When ZrNbNi2Si4 (P4mm) is calculated with r2SCAN, the volume of the conventional unit cell is 115.6 Å³ and the number of atoms in the cell is 8. We ran PET-OMat-S (machine-learned potential) on Ag$_{2}$Sr$_{2}$S$_{2}$Se (C2/m) and found that its volume of the conventional unit cell is 362.9 Å³ and its number of formula units Z is 2. When PdBaSi$_{3}$ (I4mm) is calculated with LDA, the volume of the conventional unit cell is 189.5 Å³ and the number of atoms in the cell is 10. When Al$_{4}$Co$_{3}$Ir (P4/mmm) is calculated with PBEsol, the volume of the conventional unit cell is 94.66 Å³ and the number of atoms in the cell is 8. We ran r²SCAN+rVV10 on KIBr (C2/m) and found that its volume of the conventional unit cell is 477.0 Å³ and its number of formula units Z is 4. When HfCuGa2 (P4/mmm) is calculated with r²SCAN+D3(BJ)-ATM, the volume of the conventional unit cell is 61.80 Å³ and the number of atoms in the cell is 4. When GaIn$_{3}$AsSb$_{3}$ (R3m) is calculated with HISS, the volume of the conventional unit cell (hexagonal axes) is 747.9 Å³, the number of atoms in the cell is 24 and the volume per atom is 31.16 Å³. We ran MACE-MPA-0 (machine-learned potential) on CsRbAgBiCl6 (F-43m) and found that its volume of the conventional unit cell is 1315 Å³ and its number of atoms in the cell is 40. We ran PBEsol on Ga$_{3}$Y$_{2}$N$_{5}$ (R$\bar{3}$m) and found that its volume of the conventional unit cell (hexagonal axes) is 340.4 Å³, its number of atoms in the cell is 30 and its volume per atom is 11.35 Å³. We ran r²SCAN+rVV10 on Nb3Ru5Co4 (Pmmm) and found that its volume of the conventional unit cell (12 atoms) is 158.4 Å³ and its volume per atom is 13.20 Å³. We ran PBEsol on BaMnO3 (P63mc) and found that its volume of the conventional unit cell (10 atoms) is 130.9 Å³ and its volume per atom is 13.09 Å³. When NiFe$_{4}$ (Fmmm) is calculated with LDA, the volume of the conventional unit cell is 207.2 Å³, the number of formula units Z is 4 and the volume per atom is 10.36 Å³.